formula; symmetry; theory; remark; result
SnNi; P213; BEEF-vdW; -; unit cell volume (Z = 4) 135.5 Å³
ZrAgZn; P-6m2; SevenNet-0 (machine-learned potential); -; unit cell volume (Z = 1) 55.88 Å³
CuLiHf4; Cmmm; HSE; -; "unit cell volume 234.1 Å³; number of atoms in the cell 12"
TiFe2BaO6; P4/mmm; GGA-PBEsol; doubtful; "unit cell volume 105.2 Å³; number of atoms in the cell 10"
SnLiTe2; R-3m; r²SCAN; -; "unit cell volume (hexagonal axes, Z = 3) 332.2 Å³; volume per atom 27.68 Å³"
AlAsO4; P3121; PET-OMat-S (machine-learned potential); -; "unit cell volume 262.6 Å³; number of atoms in the cell 18"
Ge2Te; P-3m1; r2SCAN+rVV10; -; "unit cell volume 2061 Å³; number of atoms in the cell 78; volume per atom 26.42 Å³"
GaZnAuSe3; Cm; r²SCAN; -; unit cell volume (Z = 2) 287.2 Å³
HfN; P63mc; PET-OMAD-S (machine-learned potential); -; "unit cell volume 57.39 Å³; number of atoms in the cell 4; volume per atom 14.35 Å³"
In2Au11Ag7; Pmm2; r²SCAN; -; "unit cell volume 355.2 Å³; number of formula units Z 1"
Ag6Au2Mn; C2/m; r²SCAN; -; "unit cell volume 308.8 Å³; number of formula units Z 2"
SiC; Pmm2; r²SCAN; -; unit cell volume (Z = 4) 86.85 Å³
LaCu2Si2; I4/mmm; PET-OMAD-S (machine-learned potential); -; unit cell volume (10 atoms) 165.2 Å³
K3NbO2SeS; Cm; GGA-PBEsol; -; unit cell volume (16 atoms) 444.4 Å³
MoBiO4; Cmcm; r2SCAN+rVV10; -; "unit cell volume 320.9 Å³; number of formula units Z 4"
Sn3Ag2Au4; C2/m; HSEsol+SOC; -; "unit cell volume 348.3 Å³; number of atoms in the cell 18; volume per atom 19.35 Å³"